Simulation summary

Crystal	Space group	Case	Functional	Remark	Result
La₆P₂TeS₃	C2/m	-	r2SCAN+rVV10	-	Im ε_inter at ħω = 3 eV 4.8; Im ε_inter at ħω = 5 eV 7.0
ZnGeAsP	R3m	for T = 600 K	r²SCAN	metallic, and in good metals electrons carry most of the heat; the lattice part leaves out scattering by electrons, so may be too high	lattice thermal conductivity (kL) 9.7 W/mK; κL (isotopically pure) 10 W/mK; polycrystalline lattice thermal conductivity (100 nm grain size) 5.5 W/mK; phononic thermal diffusivity 5.2 mm²/s; CV per unit volume 1.89 MJ/(m³ K); specific-heat-weighted anharmonic phonon linewidth in percent of frequency 1.6
GaAs	-	Taᵢ	r2SCAN with HSE06 band edges	-	(+2/+1) defect level above the top of the valence band 0.80 eV; (+2/+1) defect level below the bottom of the conduction band 0.55 eV; (+1/0) defect level above the top of the valence band 1.18 eV; (+1/0) defect level below the bottom of the conduction band 0.18 eV
In₂BP₃O₁₂	P6₃/m	-	r²SCAN	-	wavenumber of the most intense infrared band 1082 cm⁻¹; intensity of the strongest infrared line 2912 km/mol; total integrated IR intensity 14778 km/mol; highest longitudinal-optic (LO) polar mode frequency 1447 cm⁻¹
Rb₂TiBr₅Cl	I4mm	-	r2SCAN+rVV10	-	convex hull distance ΔE_hull 2 meV per atom; atomization energy per atom 3.49 eV/atom; crystallographic density Dx 3.95 g/cm^3
Ba₂Zn₂Sn	Cmmm	-	r²SCAN	-	Fermi-level DOS projected onto Ba 5d orbitals (per eV per Ba atom) 0.56; Fermi-level DOS projected onto Zn 3d orbitals (per eV per Zn atom) 0.004; Fermi-level DOS projected onto Sn 5s orbitals (per eV per Sn atom) 0.027; Fermi-level DOS projected onto Sn 5p orbitals (per eV per Sn atom) 0.58
CdTe	-	Si interstitial migration, 2+ charge state	RPA+ on r2SCAN's orbitals	this method missed its lab check	migration energy for three-dimensional diffusion 0.69 eV
La₂Ag₆Zn	P3̄m1	-	r²SCAN	-	G-modulus 11.6 GPa; E 33.2 GPa; Poisson's ratio 0.42; crystallographic density Dx 8.42 g/cm^3; B 72.3 GPa; Ranganathan–Ostoja-Starzewski anisotropy index 4.2
LaAl	Pm3̄m	fixed YAl cell	LDA	without LO-TO splitting	maximum zone-center phonon frequency (no LO-TO splitting) 258 cm⁻¹
Co₂MoSi₃	R3m	(112̄0) face, film 5.7 angstroms in thickness	HSE06	-	VBM depth below vacuum 4.74 eV
Sc2CSb	P63/mmc	-	CHGNet 0.3.0 (machine-learned potential)	without LO-TO splitting	maximum zone-center phonon frequency (no LO-TO splitting) 277 cm⁻¹
Ti10CoSnSb4	I422	-	r²SCAN	-	5p orbital population per Sn atom (occupied states) 3.3; centroid of the occupied Sn 5p PDOS (EF = 0) -3.21 eV; 5s orbital population per Sb atom (occupied states) 1.5; centroid of the occupied Sb 5s PDOS (EF = 0) -10.41 eV; 5p orbital population per Sb atom (occupied states) 3.8; centroid of the occupied Sb 5p PDOS (EF = 0) -3.80 eV